First-principles data

| compound | symmetry | method | result |
|---|---|---|---|
| GdPtCu₃Zn | R3m | r2SCAN+rVV10 | unit cell volume (hexagonal axes) 261.9 Å³; number of formula units Z 3 |
| Ca₂SnO₄ | Pbam | MACE-MPA-0 (machine-learned potential) | unit cell volume (14 atoms) 189.1 Å³ |
| CrTiSi₂C₄ | P3m1 | MACE-MPA-0 (machine-learned potential) | unit cell volume (8 atoms) 89.20 Å³; volume per atom 11.15 Å³ |
| Ti4Mg3 | P6/mmm | rMS-RPBEl | unit cell volume 134.3 Å³; number of atoms in the cell 7 |
| Ti₃AlN | R-3m | DFT (r2SCAN) | unit cell volume (hexagonal axes) 209.3 Å³; number of formula units Z 3; volume per atom 13.95 Å³ |
| YAlN₂ | P-4m2 | DFT-PBE | unit cell volume 56.95 Å³; number of formula units Z 1 |
| Mg3Zn2Te5 | I-4m2 | PET-OMat-S (machine-learned potential) | unit cell volume 650.6 Å³; number of atoms in the cell 20 |
| LiMg₂Be₈AlN₈ | P312 | hybrid DFT (HSE06) | unit cell volume (60 atoms) 431.4 Å³ |
| K₂NaGaP₂ | Ibam | DFT (r2SCAN) | unit cell volume 608.6 Å³; number of formula units Z 4 |
| GeSi₂ | Cm | PET-MAD-S 1.6 (machine-learned potential) | unit cell volume (Z = 8) 503.2 Å³ |
| LiSrAs | Pnma | optB86b-vdW | unit cell volume 274.0 Å³; number of atoms in the cell 12; volume per atom 22.83 Å³ |
| AgNbSiS₄ | R-3m | r2SCAN+rVV10 | unit cell volume (hexagonal axes, Z = 6) 764.4 Å³; volume per atom 18.20 Å³ |
| HgGaSbTe | R3m | SG4 | unit cell volume (hexagonal axes) 374.8 Å³; number of atoms in the cell 12 |
| TiHfCN | P4/mmm | DFT-PBE | unit cell volume (Z = 1) 44.66 Å³ |
| Sc2AsS | Pnma | DFT (r2SCAN) | unit cell volume 314.9 Å³; number of atoms in the cell 16 |
| AgZn₂InS₄ | I-42m | DFT (r2SCAN) | unit cell volume 350.4 Å³; number of atoms in the cell 16; volume per atom 21.90 Å³ |
| Sn₅CdSe₆ | C2/m | MACE-MPA-0 (machine-learned potential) | unit cell volume (Z = 2) 648.0 Å³ |
| KHg₂InSe₄ | I222 | DFT-PBEsol | unit cell volume (Z = 2) 481.3 Å³ |
| Rb₃SF | Pm-3m | DFT (r2SCAN) | unit cell volume 149.3 Å³; number of formula units Z 1 |
| Ta₃Fe₂Si | C2/m | DFT (r2SCAN) | unit cell volume 1734 Å³; number of atoms in the cell 120 |
| Mg₃Pt₇ | C2/m | DFT (r2SCAN) | unit cell volume 305.8 Å³; number of formula units Z 2 |
| LiCrTc₂O₆ | R3 | DFT (r2SCAN) | unit cell volume (hexagonal axes, Z = 3) 305.4 Å³ |
| Li₃As | Fm-3m | WC | unit cell volume (16 atoms) 227.4 Å³ |
| WTi₃N₄ | Cmm2 | DFT (r2SCAN) | unit cell volume 156.3 Å³; number of formula units Z 2 |
| BaMoO₄Cl | C2/m | r2SCAN+rVV10 | unit cell volume 528.6 Å³; number of atoms in the cell 28; volume per atom 18.88 Å³ |
| ordered Cd₀.₇₅Zn₀.₂₅Se | P3m1 | DFT-PBEsol | unit cell volume (8 atoms) 212.5 Å³ |
| Ti5Ge3 | P63/mcm | PBE0 | unit cell volume (Z = 2) 252.5 Å³ |
| RuCuAl4 | R-3m | MS0 | unit cell volume (hexagonal axes, 18 atoms) 292.4 Å³; volume per atom 16.25 Å³ |
| Ba2CoPtO6 | Amm2 | r2SCAN+U | unit cell volume (Z = 4) 554.0 Å³; volume per atom 13.85 Å³ |
| eta-MgZn₂ | - | DFT (LDA) | unit cell volume 182.0 Å³; number of atoms in the cell 12 |
| ScGe₂InTe₅ | P3m1 | r2SCAN+rVV10 | unit cell volume (9 atoms) 260.5 Å³ |
| TiCoPtGa | I-4m2 | hybrid DFT (HSE06) | unit cell volume 107.9 Å³; number of formula units Z 2; volume per atom 13.49 Å³ |